First-principles data

| crystal | space group | functional | remark | result |
|---|---|---|---|---|
| Br1 Ir2 La4 | R-3m, rhombohedral | r²SCAN+rVV10 | - | crystallographic density D_x 7.66 g/cm^3; energy relative to the most stable decomposition products 27 meV atom⁻¹; cohesive energy (E_coh) 5.83 eV atom⁻¹; DOS(E_F) 0.59 per eV per atom |
| Na1 Se3 W3 | P63/m, hexagonal | r²SCAN+rVV10 | - | crystallographic density D_x 9.19 g/cm^3; energy relative to the most stable decomposition products 83 meV atom⁻¹; cohesive energy (E_coh) 5.43 eV atom⁻¹ |
| non-crystalline arsenic-tellurium (39 at.% As and 61 at.% Te) | - | r²SCAN+rVV10 | a learned potential made the glass | dens. 5.435 g/cm^3; E_form 0.118 eV atom⁻¹ |
| Cd4 S1 Te5 Zn2 | P3m1, trigonal | DFT (r2SCAN) | - | crystallographic density D_x 5.512 g/cm^3; mean distance to the closest neighbouring atom 2.698 angstrom; a-axis lattice constant 4.447 angstrom; c 22.00 angstrom; ⟨d_NN⟩ (Zn site, 4-fold coordination) 2.652 angstrom |
| amorphous nickel-iron-boron (46 at.% Ni, 38 at.% Fe and 16 at.% B) | - | DFT (r2SCAN) | a learned potential made the glass; some cells are partly ordered | mass density ρ_m 7.99 g/cm^3 |
| ordered Hf0.5Ti0.5S2 | P2/m, monoclinic | HSE06+D3 | - | crystallographic density D_x 4.624 g/cm^3; mean distance to the closest neighbouring atom 2.442 angstrom; a-axis lattice constant 6.070 angstrom; lattice constant b 3.509 angstrom; c 12.12 angstrom; angle between the a and c axes of the conventional cell 99.36 degrees |
| non-crystalline germanium-tellurium-selenium (46 at.% Ge, 41 at.% Te and 13 at.% Se) | - | r²SCAN+rVV10 | a learned potential made the glass | mass density ρ_m 5.30 g/cm^3 |
| rhombohedral nickel(III) fluoride | R-3c, rhombohedral | DFT (r2SCAN) | - | crystallographic density D_x 4.510 g/cm^3; mean distance to the closest neighbouring atom 1.858 angstrom; a-axis lattice constant 4.787 angstrom; c 12.88 angstrom; ⟨d_NN⟩ (Ni site, 6-fold coordination) 1.858 angstrom |
| C6 Cl2 N4 Se2 | P42/m, tetragonal | r²SCAN+D4 | - | crystallographic density D_x 2.40 g/cm^3; energy relative to the most stable decomposition products 403 meV atom⁻¹ |
| Co3NiGa2 | P4/mmm | DFT (r2SCAN) | - | crystallographic density D_x 8.91 g/cm^3; cohesive energy (E_coh) 4.23 eV atom⁻¹; DOS(E_F) 0.73 per eV per atom |
| Al1 Li1 Se4 Si1 | I-4, tetragonal | hybrid DFT (HSE06) | - | crystallographic density D_x 3.691 g/cm^3; mean distance to the closest neighbouring atom 2.345 angstrom; a-axis lattice constant 5.798 angstrom; c 10.12 angstrom; ⟨d_NN⟩ (Li site, 4-fold coordination) 2.598 angstrom |
| Au4 Bi2 S1 | Pm, monoclinic | r²SCAN+rVV10 | - | crystallographic density D_x 12.96 g/cm^3; energy relative to the most stable decomposition products 45 meV atom⁻¹; cohesive energy (E_coh) 3.41 eV atom⁻¹; DOS(E_F) 0.23 per eV per atom |
| Ru4B | P-3m1 | DFT (r2SCAN) | - | crystallographic density D_x 11.25 g/cm^3; energy relative to the most stable decomposition products 238 meV atom⁻¹; cohesive energy (E_coh) 6.18 eV atom⁻¹; DOS(E_F) 0.94 per eV per atom |
| O14 Rh1 Ta5 | P2/c, monoclinic | r²SCAN+rVV10 | - | crystallographic density D_x 8.78 g/cm^3; energy relative to the most stable decomposition products 50 meV atom⁻¹; cohesive energy (E_coh) 7.18 eV atom⁻¹ |
| Ge2 N1 | P-1, triclinic | DFT (r2SCAN) | - | crystallographic density D_x 5.12 g/cm^3; energy relative to the most stable decomposition products 88 meV atom⁻¹; cohesive energy (E_coh) 4.19 eV atom⁻¹ |
| Ti3CuC2 MAX phase | - | DFT (r2SCAN) | - | crystallographic density D_x 5.33 g/cm^3; cohesive energy (E_coh) 6.19 eV atom⁻¹; DOS(E_F) 0.605 per eV per atom |